Simulation summary

The (11-1) surface of C30H26Cu3N4O10 (P-1) (ending in H (out of C2H2) over COH3 (out of C2O3H4), H, CO2H (out of C2O3H4), 2 C, O, CuH, H, C2H (out of C2H2) and C3NH, from the bulk band edges) was studied in HSE, where its surface electron affinity χ equals 3.15 eV.
Within HSE, the (110) surface of SrBi2Nb2O9 (Cmc21) (ending in O over Bi, O and NbO, from the bulk band edges) is found to have a surface electron affinity χ of 3.72 eV.
A sheet of GeAsSe (C2/m) (2 layers) was studied in HSE06+D3, where its surface electron affinity χ equals 3.94 eV.
The (20-1) surface of CA2 (#15) (Al termination above 2 O, from the bulk band edges) was studied in r²SCAN, where its surface electron affinity χ equals 1.99 eV.
The (001) surface of MgHgZn2S4 (#121) (a half-occupied layer of Zn termination above 2 S, from the bulk band edges) was studied in HSE, where its surface electron affinity χ equals 3.73 eV.
Within HSE, the (01-12) surface of SrAl2O(BO3)2 (R-3c) (ending in half a plane of O over half a plane of Sr, half a plane of O and B, from the bulk band edges) is found to have a surface electron affinity χ of 1.81 eV.
Within r²SCAN, the (103) surface of AgBS2 (#122) (S termination above B, from the bulk band edges) is found to have a surface electron affinity χ of 3.83 eV.
The (001) surface of Ge3SeS2 (#11) (S termination above Ge, from the bulk band edges) was studied in HSE, where its surface electron affinity χ equals 4.37 eV.
Within r²SCAN, the (111) surface of LaAuOSe (#67) (a half-occupied layer of Au termination above La, from the bulk band edges) is found to have a surface electron affinity χ of 2.24 eV.
The (011) surface of KCuZrSe3 (#63) (Cu termination above 2 Se, from the bulk band edges) was studied in HSE, where its surface electron affinity χ equals 4.25 eV.
A two-dimensional crystal of Hf2Ti2SnS10 (#12) (N = 2 layers) was studied in rev-vdW-DF2, where its surface electron affinity χ equals 5.97 eV.
The (0001) surface of In2TeSe (P-6m2) (ending in Se over In, from the bulk band edges) was studied in r2SCAN+rVV10, where its surface electron affinity χ equals 4.84 eV.
Within r2SCAN+rVV10, the (101) surface of BaMnSbF (#129) (Sb termination above MnF, from the bulk band edges) is found to have a surface electron affinity χ of 3.34 eV.
The (001) surface of K2PdSe2 (#71) (K termination above PdSe2, from the bulk band edges) was studied in r2SCAN+rVV10, where its surface electron affinity χ equals 1.53 eV.
The (0001) surface of CaBi2O6 (#162) (a half-occupied layer of Ca termination above 3 O, from the bulk band edges) was studied in HSE, where its surface electron affinity χ equals 4.64 eV.
The (10-1) surface of C14H18O12S2Zn (P-1) (ending in O (out of CH2O2S) over H2O (out of H4O), 2 H (out of H4O), CH2OS (out of CH2O2S) and C, from the bulk band edges) was studied in HSE, where its surface electron affinity χ equals 3.72 eV.